Simulation summary

BiFe4As (space group Imma)
functional: LDA
remark: another spin order may be lower
total magnetic moment per formula unit: 10.29 μB

Cu2V4O11 (space group C2/m)
functional: r2SCAN
total magnetic moment per formula unit: 0.00 μB

Nb3HfS2 (space group P4mm)
functional: r²SCAN+rVV10
total magnetic moment per formula unit: 0.00 μB

GaNiPd2 (space group P4/mmm)
functional: MS-B86bl
remark: another spin order may be lower
total magnetic moment per formula unit: 0.8 μB